Task: estimate the r2SCAN result for the 119Sn Mössbauer spectrum of ordered IrSn0.75Si0.25 (No. 6).
Answer: mean isomer shift against CaSnO3 or SnO2 1.56 mm/s

Q: What does r2SCAN give for the 119Sn Mössbauer spectrum of Sr3NiSn3 (No. 12)?
A: The mean isomer shift against CaSnO3 or SnO2 is 1.98 mm/s.

Task: estimate the r2SCAN+rVV10 result for the 119Sn Mössbauer spectrum of Ag2ScSn3Te6 (No. 12).
Answer: mean isomer shift against CaSnO3 or SnO2 3.34 mm/s

Task: estimate the r2SCAN result for the 119Sn Mössbauer spectrum of La2Ni3PtSn4 (No. 115).
Answer: mean isomer shift against CaSnO3 or SnO2 1.69 mm/s

Task: estimate the r2SCAN result for the 119Sn Mössbauer spectrum of AgSn5 (Cmmm).
Answer: mean isomer shift against CaSnO3 or SnO2 2.84 mm/s

Q: What does r2SCAN give for the 119Sn Mössbauer spectrum of Sr2Zn3AlSn4 (No. 115)?
A: The mean isomer shift against CaSnO3 or SnO2 is 2.00 mm/s.

Q: What does r2SCAN+rVV10 give for the 119Sn Mössbauer spectrum of GaSn4Sb5 (R3m)?
A: The mean isomer shift against CaSnO3 or SnO2 is 2.41 mm/s.